{"compound": "rhombohedral La4Mg3Al", "space_group": "#166", "method": "r2SCAN", "cell volume V (hexagonal axes) [Å³]": 728.2, "number of atoms in the cell": 24}
{"compound": "tetragonal TlAgF3", "space_group": "#140", "method": "r2SCAN", "cell volume V (Z = 4) [Å³]": 329.4}
{"compound": "monoclinic Rb3CuO2", "space_group": "#14", "method": "HSE06", "unit cell volume [Å³]": 576.5, "number of formula units Z": 4}
{"compound": "triclinic Cd2MgZn3S2Se4", "space_group": "#1", "method": "WC", "volume of the unit cell (12 atoms) [Å³]": 283.3, "volume per atom [Å³]": 23.61}
{"compound": "Hg2STe", "space_group": "P3m1", "method": "PBE+D3", "cell volume (4 atoms) [Å³]": 122.8, "volume per atom [Å³]": 30.69}
{"compound": "tetragonal Sc5Ru4In", "space_group": "#123", "method": "r2SCAN", "cell volume V [Å³]": 175.4, "number of formula units Z": 1}
{"compound": "monoclinic AuIrTe4", "space_group": "#10", "method": "r2SCAN+rVV10", "unit cell volume [Å³]": 159.2, "number of formula units Z": 1}
{"compound": "orthorhombic Ti2Rh4NiPd", "space_group": "#65", "method": "PET-OMat-S (machine-learned potential)", "cell volume V (16 atoms) [Å³]": 223.6}
{"compound": "trigonal SnGe", "space_group": "#156", "method": "PBEsol", "unit-cell volume [Å³]": 172.9, "number of formula units Z": 3}
{"compound": "cubic LuYOsAu", "space_group": "#216", "method": "PBE", "cell volume [Å³]": 333.5, "number of formula units Z": 4}
{"compound": "monoclinic Cu2CdGeSe3Te", "space_group": "#8", "method": "PET-OMat-S (machine-learned potential)", "unit cell volume (16 atoms) [Å³]": 403.1}
{"compound": "ThSi2-type YSi2", "space_group": "I41/amd", "method": "PET-OMat-S (machine-learned potential)", "cell volume [Å³]": 231.4, "number of formula units Z": 4, "volume per atom [Å³]": 19.28}
{"compound": "Ti3Fe5P4", "space_group": "Pm", "method": "r2SCAN", "cell volume V [Å³]": 146.0, "number of formula units Z": 1}
{"compound": "tetragonal Sr2YLaIr", "space_group": "#123", "method": "r2SCAN", "unit-cell volume (5 atoms) [Å³]": 195.0}
{"compound": "BaHgGeS4", "space_group": "Ama2", "method": "r2SCAN+rVV10", "volume of the unit cell (28 atoms) [Å³]": 741.4, "volume per atom [Å³]": 26.48}
{"compound": "monoclinic Pt4CoCu5", "space_group": "#12", "method": "PBEsol", "unit cell volume [Å³]": 257.7, "number of formula units Z": 2}
{"compound": "orthorhombic MnFePtNi", "space_group": "#47", "method": "PET-OMat-S (machine-learned potential)", "cell volume V [Å³]": 51.74, "number of formula units Z": 1}
{"compound": "PbHfS3", "space_group": "R-3", "method": "r2SCAN", "unit cell volume (hexagonal axes) [Å³]": 755.2, "number of formula units Z": 6}
{"compound": "monoclinic InGa3NSb3", "space_group": "#8", "method": "r2SCAN", "conventional cell volume [Å³]": 370.2, "number of atoms in the cell": 16, "volume per atom [Å³]": 23.14}
{"compound": "hexagonal TlLaSe2", "space_group": "#194", "method": "r2SCAN+rVV10", "unit cell volume [Å³]": 254.0, "number of formula units Z": 2}
{"compound": "Nb2VC2", "space_group": "P4/mbm", "method": "PET-MAD-S 1.6 (machine-learned potential)", "volume of the unit cell (Z = 2) [Å³]": 112.5}
{"compound": "chalcopyrite MgSiAs2", "space_group": "#122", "method": "PBEsol", "unit-cell volume (Z = 4) [Å³]": 374.1, "volume per atom [Å³]": 23.38}
{"compound": "tetragonal Pb2Mg2SSe3", "space_group": "#99", "method": "PBEsol", "cell volume [Å³]": 192.7, "number of formula units Z": 1}
{"compound": "tetragonal KLaMn2Ge2", "space_group": "#129", "method": "r2SCAN", "conventional cell volume [Å³]": 292.8, "number of formula units Z": 2}
{"compound": "orpiment (As2S3)", "method": "r2SCAN+rVV10", "cell volume [Å³]": 472.2, "number of formula units Z": 4}
{"compound": "rhombohedral SrAu6Si", "space_group": "#166", "method": "r2SCAN", "volume of the conventional unit cell (hexagonal axes, Z = 3) [Å³]": 517.4, "volume per atom [Å³]": 21.56}
{"compound": "tetragonal Ta3Au2", "space_group": "#139", "method": "PBEsol", "unit cell volume [Å³]": 172.2, "number of atoms in the cell": 10}
{"compound": "Cd3ZnSeSTe2", "space_group": "Cm", "method": "PET-MAD-S 1.6 (machine-learned potential)", "unit-cell volume [Å³]": 468.6, "number of formula units Z": 2}
{"compound": "α-CdSO4", "space_group": "#31", "method": "SevenNet-l3i5 (machine-learned potential)", "unit cell volume [Å³]": 157.5, "number of atoms in the cell": 12}
{"compound": "trigonal Ga3AlAs4", "space_group": "#156", "method": "r2SCAN", "unit cell volume [Å³]": 182.3, "number of atoms in the cell": 8}
{"compound": "cubic Cr", "space_group": "#229", "method": "vdW-DF3-opt2", "conventional cell volume (2 atoms) [Å³]": 22.80}
{"compound": "tetragonal La2CuGaSb", "space_group": "#123", "method": "r2SCAN+rVV10", "cell volume V [Å³]": 138.1, "number of formula units Z": 1, "volume per atom [Å³]": 27.62}